First-principles data

## orthorhombic BiTaO4 (Pnna)
DD-RSH-CAM with spin-orbit coupling results
calculated difference between the lowest direct and fundamental band gaps (E_dir − Eg) in DD-RSH-CAM: 0.05 eV

## Al4CO4 (Cmc21)
DD-RSH-CAM results
calculated difference between the lowest direct and fundamental band gaps (E_dir − Eg) in DD-RSH-CAM: 0.13 eV

## Sr4PI5 (C2/m)
DD-RSH-CAM with spin-orbit coupling results
calculated difference between the lowest direct and fundamental band gaps (E_dir − Eg) in DD-RSH-CAM: 0.04 eV

## ZnO
DD-RSH-CAM with spin-orbit coupling results
calculated difference between the lowest direct and fundamental band gaps (E_dir − Eg) in DD-RSH-CAM: 0.00 eV

## Al4GeO8 (C2/m)
DD-RSH-CAM with spin-orbit coupling results
calculated difference between the lowest direct and fundamental band gaps (E_dir − Eg) in DD-RSH-CAM: 0.06 eV

## Mg5Ga6O14 (P-1)
DD-RSH-CAM with spin-orbit coupling results
calculated difference between the lowest direct and fundamental band gaps (E_dir − Eg) in DD-RSH-CAM: 0.01 eV

## monoclinic Ag3InF6 (P2_1/c)
DD-RSH-CAM with spin-orbit coupling results
calculated difference between the lowest direct and fundamental band gaps (E_dir − Eg) in DD-RSH-CAM: 0.00 eV